| formula | symmetry | theory | result |
|---|---|---|---|
| CeCo3B2 | P6/mmm | DFT (r2SCAN) | absorption cross section per particle volume (C$_{abs}$/V) for a small sphere immersed in water, 400 to 700 nm 12 μm²/μm³; absorption cross section per particle volume (C$_{abs}$/V) for a small sphere immersed in water, 700 to 1350 nm 3.7 μm²/μm³ |
| HfTiRuN$_{3}$ | I4mm | DFT (r2SCAN) | heat of formation -1.2 eV per atom |
| Rh3Ir | P4/mmm | DFT (r2SCAN) | unscreened Drude ħω_p 9.20 eV; lowest of the three principal unscreened plasma energies 8.98 eV; lowest plasmon energy ħω_pl 9.02 eV; −ε$_{1}$/ε$_{2}$ at 633 nm 1.0; solar-weighted absorptance of an optically thick sample 17 %; luminous transmittance of a 10 nm thick film 9 % |
| MnGe$_{2}$F$_{6}$ | P2$_{1}$/c | r²SCAN+U | lattice vibrational free energy at 50 K 43 meV/atom; lattice vibrational free energy at 100 K 39 meV/atom; lattice vibrational free energy at 200 K 21 meV/atom; lattice vibrational free energy at 298 K -5 meV/atom; lattice vibrational free energy at 600 K -128 meV/atom; lattice vibrational free energy at 1000 K -349 meV/atom |